IrO6Y3 (space group #148), T/K = 300 by DFT-r2SCAN -> phononic part of the thermal conductivity 8.5 W/m-K, lattice contribution to thermal conductivity in the isotopically pure limit 8.5 W/m-K, lattice thermal conductivity at a crystallite size of 100 nm 5.0 W/m-K, lattice contribution to the thermal diffusivity 3.5 mm²/s, C_V 2.44 MJ/(m³ K), heat-capacity-weighted relative anharmonic linewidth (% of phonon frequency) 1.4
O14PtSi2Sr8 (space group #5) by DFT-r2SCAN -> incompressibility 92 GPa
Pd3CuAu12 (space group P4/mmm) by DFT-r2SCAN -> unscreened plasma frequency 6.99 eV, rms electron group velocity at E_F 9.91 ×10⁵ m/s, electrical resistivity times electron MFP 10.5 ×10⁻¹⁶ Ω m², minimum plasma energy ħω_p 6.93 eV, ω_p,max 7.11 eV, figure of merit ρλ along the optimal transport axis 10.1 ×10⁻¹⁶ Ω m²
C6Si5Sn (space group #115) by PET-MAD-S 1.6 (machine-learned potential) -> stiffness matrix element C44 192.7 GPa, Poisson's ratio from the Hill-averaged bulk and shear moduli 0.188, hardness (Vickers, empirical estimate) 23.27 GPa, polycrystalline longitudinal sound velocity 9.902 km s⁻¹, polycrystalline transverse sound velocity 6.140 km s⁻¹, Debye temperature derived from elastic moduli 900.5 K